First-principles data

Formula; Space group; Case; Theory; Remark; Result; observed
BaZnCoF7 (barium zinc cobalt fluoride); P21/c, monoclinic; -; r²SCAN+U; -; E_form -2.9 eV/atom; -
Nb-Co-Ru compound NbCoRu2; Amm2, orthorhombic; -; r2SCAN; -; "mean Bader charge on niobium atoms 1.26 e; mean Bader charge on cobalt atoms -0.17 e; mean Bader charge on ruthenium atoms -0.54 e"; -
HgGa2Br8 (mercury gallium bromide); C2/m, monoclinic; -; r²SCAN+rVV10; -; theoretical spin-orbit-corrected direct band-gap energy 2.43 eV; -
BaLaNS; Pca21, orthorhombic; -; PBEsol; -; hole effective mass (harmonic mean over directions) 1.719 m₀; -
Pd2Si; Pnma; (210) surface, ending in Si over Pd; r2SCAN; -; work function φ 5.1 eV; Pd2Si (P-62m): work function = 5.1 eV (approximate mid-value of reported values)
rock-salt ZrC; Fm-3m; (100) surface; r2SCAN; on (100), O next to Zr, H to C; r2SCAN dissociative adsorption energy of H2O (adjacent fragments) -1.09 eV; -
Ca-Pd-Au compound Ca2PdAu; Fm-3m, cubic; (110) in-plane biaxial strain of +0.5%; SOGGA; -; average volume per atom 22 Å³/atom; -
K2CaCu6O2(AsO4)4; C2, monoclinic; -; r2SCAN; -; "nearest-neighbour As–O distance 1.67 Å; nearest-neighbour Cu–O distance 1.90 Å; nearest-neighbour Ca–O distance 2.28 Å; nearest-neighbour K–O distance 2.64 Å"; -
La-Cu-Al compound LaCu2Al3; Cmcm, orthorhombic; -; r2SCAN; -; "interband ε_2 at 3 eV 18; interband ε_2 at 5 eV 8.4"; -
AlWO4 (aluminum tungsten oxide); C2/m, monoclinic; oxygen vacancy hopping, ion charge: -2, path: the easiest; r²SCAN+U on a learned potential's paths; -; migration energy 1.26 eV; -
Ag-Au-Al compound Ag2Au3Al2; C2/m, monoclinic; -; r2SCAN; -; "ratio of absorption cross-section to particle volume for a small sphere suspended in water at wavelengths of 400 to 700 nm 15 μm²/μm³; ratio of absorption cross-section to particle volume for a small sphere suspended in water at wavelengths of 700 to 1350 nm 4.6 μm²/μm³"; -
BaGd2CrO5 (barium gadolinium chromium oxide); Immm, orthorhombic; -; HSE06; -; theoretical band gap in one spin channel 3.60 eV; -
Fm-3m SrS(100) on P21/c As2Se3(010); -; -; r²SCAN+rVV10; -; "ideal work of separation (W_sep) 0.357 J m⁻²; shortest interatomic distance across the interface 3.03 Å; interface dipole -0.445 eV"; -
Hf3Ru3SnAs2; P-62m; -; r2SCAN; -; "shear modulus 78 GPa; Young modulus 206 GPa"; -
rutile-type IrO2(100) with a W(110) overlayer; -; -; r²SCAN+rVV10; this method failed its lab check; "separation work 4.65 J m⁻²; work of adhesion (capped at twice the metal surface energy) 4.65 J m⁻²; contact angle (CA) 79 deg"; -
Mn-Fe-Co compound Mn6FeCo5; Immm, orthorhombic; -; r2SCAN; -; "N_3d(E_F) of Mn in states/(eV·Mn atom) 0.41; N_3d(E_F) of Fe in states/(eV·Fe atom) 1.26; N_3d(E_F) of Co in states/(eV·Co atom) 0.44"; -
Cs2TlVOF5; I4mm, tetragonal; -; r²SCAN+U shifted to the HSE06 gap; -; "long-wavelength refractive index 1.67; ε_inf 2.80; real part of the complex refractive index at 589 nm 1.70; long-wavelength refractive-index anisotropy 0.126; optical birefringence at 589 nm 0.137; Abbe value 45"; -
SrRh6P4 (strontium rhodium phosphide); P-6m2, hexagonal; -; r2SCAN; -; "N_4d(E_F) of Sr in states/(eV·Sr atom) 0.21; N_4d(E_F) of Rh in states/(eV·Rh atom) 0.61; N_3p(E_F) of P in states/(eV·P atom) 0.28"; -
LiInSeS; I212121, orthorhombic; -; r2SCAN; -; "m*_DOS (electrons) 0.29 m₀; conduction-band effective DOS at room temperature 3.9e+18 cm^-3; energy separation between the two lowest conduction bands 1.31 eV; m_h 1.1 m₀; hole DOS mass m_dh 2.4 m₀; effective valence band density of states (300 K) 9.3e+19 cm^-3"; -
Sc-Mn-In compound ScMn6In6; Immm, orthorhombic; -; r2SCAN; -; total magnetic moment per atom 0.0 μB per atom; -
InSe (indium selenide); I4/mmm, tetragonal; -; OFR2; -; DOS near E_F (about ±0.2 eV) 0.112 states/eV per atom; -
cubic perovskite RbHgF3; -; -; r2SCAN; -; "m*_DOS (electrons) 0.37 m₀; conduction-band effective DOS at room temperature 5.6e+18 cm^-3; m_h 0.88 m₀; hole DOS mass m_dh 6.1 m₀; effective valence band density of states (300 K) 3.8e+20 cm^-3; energy separation ΔE to the next valence band 0.00 eV"; -
Ni-Au compound NiAu4; I4/m, tetragonal; (110) surface plane, film 8.9 angstroms in thickness; AM05; -; work function φ 5.0 eV; -
CuV3O8; Cm; -; r2SCAN; -; "worst-axis resistivity scaling figure of merit ρ_0 × λ 413 ×10⁻¹⁶ Ω m²; degree of spin polarization of the current 100 %"; -